First-principles data

Compound & Symmetry & Functional & Result \\
\hline
LaFeGe$_{2}$O$_{7}$ & P3$_{2}$21, No. 154 & r2SCAN+U & largest atomic moment 3.82 μB; magnetisation 0.00 T; lead of parallel spins over the best other order -13 meV per magnetic atom \\
CuAlF$_{5}$ & C2/c, No. 15 & r2SCAN+U+rVV10 & largest atomic moment 0.82 μB; magnetisation 0.00 T; lead of parallel spins over the best other order -1 meV per magnetic atom \\
Fe$_{7}$OsPt$_{8}$ & I4/mmm, No. 139 & r²SCAN & largest atomic moment 3.32 μB; magnetisation 1.31 T; size of the spin polarisation at Fermi level 6 %; lead of parallel spins over the best other order 31 meV per magnetic atom \\
K2MnAs2 & Ibam & r²SCAN & largest atomic moment 3.39 μB; magnetisation 0.23 T; size of the spin polarisation at Fermi level 100 %; lead of parallel spins over the best other order 7 meV per magnetic atom \\
MnTi$_{2}$S$_{6}$ & P$\bar{3}$1m, No. 162 & r²SCAN & largest atomic moment 2.95 μB; magnetisation 0.00 T; lead of parallel spins over the best other order -1 meV per magnetic atom \\
Ca$_{5}$V$_{3}$O$_{13}$ & P6$_{3}$/m, No. 176 & r²SCAN & largest atomic moment 0.88 μB; magnetisation 0.00 T; lead of parallel spins over the best other order -12 meV per magnetic atom \\
Mn$_{3}$Co$_{4}$Al & I4/mmm, No. 139 & r²SCAN & largest atomic moment 3.01 μB; magnetisation 1.54 T; size of the spin polarisation at Fermi level 90 %; lead of parallel spins over the best other order 97 meV per magnetic atom \\
BiGeRuO$_{7}$ & Cc, No. 9 & r2SCAN+rVV10 & largest atomic moment 1.08 μB; magnetisation 0.00 T; lead of parallel spins over the best other order -201 meV per magnetic atom \\